K2MgPuCl6 (space group P21/c); r2SCAN+U; calculated band gap 0.92 eV
La2Ir2Pt2P3 (space group I-4m2); r2SCAN; mean Bader basin volume (La) 19.1 Å³; mean Bader basin volume (Ir) 18.3 Å³; mean Bader basin volume (Pt) 23.0 Å³; mean Bader basin volume (P) 14.7 Å³